Calculated properties

r2SCAN meta-GGA run on SrAg6Sn6 (Immm) finished: average Sr Bader charge = 1.35 e, average Ag Bader charge = -0.21 e, average Sn Bader charge = -0.01 e
r²SCAN+U+rVV10 run on Ti3SBr7 (P3m1, No. 156) finished: average Ti Bader charge = 1.78 e, average S Bader charge = -1.05 e, average Br Bader charge = -0.61 e
r²SCAN+U run on PuTiF6 (P-1, No. 2) finished: average Pu Bader charge = 2.38 e, average Ti Bader charge = 2.23 e, average F Bader charge = -0.77 e
r2SCAN meta-GGA run on Sr2GaRuO6 (C2/m, No. 12) finished: average Sr Bader charge = 1.63 e, average Ga Bader charge = 2.05 e, average Ru Bader charge = 2.11 e, average O Bader charge = -1.24 e
r2SCAN meta-GGA run on LaYAu2Ga2 (P-3m1, No. 164) finished: average La Bader charge = 1.63 e, average Y Bader charge = 1.76 e, average Au Bader charge = -1.50 e, average Ga Bader charge = -0.20 e
r2SCAN meta-GGA run on NdAu2Si2 (I4/mmm, No. 139) finished: average Nd Bader charge = 1.62 e, average Au Bader charge = -0.89 e, average Si Bader charge = 0.08 e
r2SCAN meta-GGA run on orthorhombic copper germanide finished: average Cu Bader charge = 0.04 e, average Ge Bader charge = -0.12 e
r²SCAN+rVV10 run on Mg2Ga2Te5 (P-3m1) finished: average Mg Bader charge = 1.64 e, average Ga Bader charge = 0.70 e, average Te Bader charge = -0.94 e